Computed values

| Compound | Symmetry | Method | Result |
|---|---|---|---|
| Pd8AlBi2 | C2/m, no. 12 | r2SCAN | Pd 4d partial density of states at the Fermi level per eV per Pd atom 0.25; Al 3p partial density of states at the Fermi level per eV per Al atom 0.27; Bi 6s partial density of states at the Fermi level per eV per Bi atom 0.056; Bi 6p partial density of states at the Fermi level per eV per Bi atom 0.42 |
| Y2NiP2 | P6_3/mmc, no. 194 | r2SCAN | Y 4d partial density of states at the Fermi level per eV per Y atom 0.43; Ni 3d partial density of states at the Fermi level per eV per Ni atom 0.35; P 3p partial density of states at the Fermi level per eV per P atom 0.091 |